With LDA, we obtain for NbPtIn in F-43m a hole mass (harmonic mean over directions) of 0.169 m_e.
Calculations on Ga3AlBP5 in Imm2 with TASK yield a hole mass (harmonic mean over directions) of 0.277 m_e.
With GAM, we obtain for monoclinic HfGe<sub>2</sub>Si<sub>3</sub>N<sub>8</sub> in Cc (remark: doubtful) a hole mass (harmonic mean over directions) of 1.904 m_e.
With r2SCAN, we obtain for trigonal Hg<sub>2</sub>Cd<sub>4</sub>S<sub>3</sub>Se<sub>3</sub> in P3m1 a hole mass (harmonic mean over directions) of 0.170 m_e.
With LAK, we obtain for LaInSe2 in Pmn21 a hole mass (harmonic mean over directions) of 0.391 m_e.
With PBEsol, we obtain for Al6WO12 in R-3 (remark: doubtful) a hole mass (harmonic mean over directions) of 0.991 m_e.
With r2SCAN+D3(BJ), we obtain for a two-dimensional structure of rhombohedral InGeTe<sub>3</sub> in R-3 (2 monolayers) a hole mass (harmonic mean over directions) of 0.296 m_e.
With mTASK, we obtain for tetragonal Pb<sub>2</sub>Mg<sub>2</sub>SSe<sub>3</sub> in P4mm (under 3 GPa pressure) a hole mass (harmonic mean over directions) of 0.270 m_e.
With r2SCAN+D3(BJ), we obtain for monoclinic CI<sub>2</sub>OS in P2<sub>1</sub>/c a hole mass (harmonic mean over directions) of 1.795 m_e, a shear modulus (Hill average) of 3.75 GPa, a Young's modulus (Hill average) of 9.47 GPa and a Poisson's ratio (Hill average) of 0.262.
With r2SCAN+rVV10, we obtain for monoclinic ordered GeSe<sub>0.25</sub>Te<sub>0.75</sub> in Pm a hole mass (harmonic mean over directions) of 0.131 m_e.
Calculations on Ag2HgSiSTe3 in Cm with MS-PBEl yield a hole mass (harmonic mean over directions) of 0.185 m_e.
With PBEsol, we obtain for tetragonal Zr<sub>2</sub>FePtAs<sub>2</sub> in I-42d a hole mass (harmonic mean over directions) of 1.072 m_e.
Calculations on trigonal ZnHgSSe in P3m1 (-4.5% biaxial strain parallel to (10-10)) with TASK yield a hole mass (harmonic mean over directions) of 0.349 m_e.
With vdW-DF3-opt1, we obtain for rhombohedral strontium dithionate (SrS<sub>2</sub>O<sub>6</sub>) in R3 (remark: doubtful) a hole mass (harmonic mean over directions) of 1.910 m_e.
With vdW-DF-cx, we obtain for trigonal LaMoSbO<sub>6</sub> in P312 a hole mass (harmonic mean over directions) of 1.749 m_e.
With r2SCAN+D3(BJ), we obtain for C10H6Cl6N2O2 in P-1 (remark: doubtful) a hole mass (harmonic mean over directions) of 4.817 m_e.